Computed values

At the r2SCAN+rVV10 level, C15 Laves phase BaPd2 in Fd-3m shows a cell volume of 504.0 Å³ and a number of formula units Z of 8. According to DFT (PBE), zinc tin arsenide in P3m1 has a volume of the conventional unit cell (4 atoms) of 105.0 Å³. At the DFT (PBEsol) level, Li2MgCdAs2 in P-4m2 shows a conventional cell volume (6 atoms) of 118.5 Å³. According to rev-vdW-DF2, graphite (C) in P63/mmc has a unit-cell volume of 34.60 Å³ and a number of atoms in the cell of 4. At the HISS level, MAX-phase Zr2InN shows a volume of the unit cell of 137.6 Å³ and a number of formula units Z of 2. According to DFT (r2SCAN), Zr2As in I4/mmm has a unit-cell volume of 236.7 Å³ and a number of atoms in the cell of 12. At the SG4 level, Nb3CoBi in P21/m shows a cell volume V (Z = 2) of 180.6 Å³. At the vdW-DF-C09 level, B3Al3N4P2 in Cm shows a volume of the conventional unit cell of 260.4 Å³ and a number of atoms in the cell of 24. At the DFT (r2SCAN) level, Th6Cd23 in Fm-3m shows a unit cell volume (Z = 4) of 2755 Å³. At the SCAN+rVV10 level, In4Al3Sb6As in R3m shows a unit cell volume (hexagonal axes) of 1308 Å³ and a number of formula units Z of 3. According to PET-OMAD-S (machine-learned potential), Ga2ScInN4 in P4mm has a cell volume of 86.35 Å³ and a number of formula units Z of 1. At the DFT (PBEsol) level, PbGeSi14C4 in P1 (remark: doubtful: it relaxed to a cell whose proportions differ from the given one's by over 8%) shows a cell volume (Z = 1) of 331.9 Å³ and a volume per atom of 16.60 Å³.